First-principles data

Q: What does r²SCAN give for Tb2Rh3Si (R-3m) (remark: 4f moments left out)?
A: The net magnetic moment is 0.00 μB/formula unit.

Q: What does r²SCAN give for rhombohedral diindium triselenide (In2Se3) (R3m)?
A: The magnetic moment is 0.00 μB per formula unit.

Task: estimate the r²SCAN result for hexagonal FrGdO2 (P63/mmc).
Answer: total spin moment 0.00 μB/formula unit

Q: What does r²SCAN+U give for triclinic Mg4MnV3(PO4)4(OH)F3 (P1) (remark: the magnetic order is undecided)?
A: The total magnetic moment is 2.00 μB per formula unit.

Q: What does r²SCAN give for BaCo4Sn12 (Im-3)?
A: The total magnetic moment is 0.00 μB per formula unit.

Task: estimate the LDA result for tetragonal Ag4Ni5 (I4/mmm) (remark: another spin order may be lower).
Answer: total spin moment per formula unit 2.44 μB

Q: What does SCAN give for orthorhombic VAu2 (Cmcm) (remark: in its own antiferromagnetic order)?
A: The total magnetic moment per formula unit is 0.00 μB.

Q: What does RPBE give for tetragonal Mn3FeNi12 (P4/mmm)?
A: The magnetic moment per formula unit is 19.02 μB.

Q: What does r²SCAN+rVV10 give for AgCdCr2V2Se8 (Imm2)?
A: The total magnetic moment is 9.06 μB per formula unit.

Q: What does PBEsol give for hexagonal Mg2PtP (P63/mmc)?
A: The magnetic moment is 0.00 μB per formula unit.

Q: What does r²SCANh give for triclinic Ba15Sr8EuAs16 (P1)?
A: The net moment is 7.00 μB/formula unit.

Q: What does r²SCAN give for cubic Nb6VIn (Pm-3)?
A: The total magnetic moment is 1.1 μB/formula unit.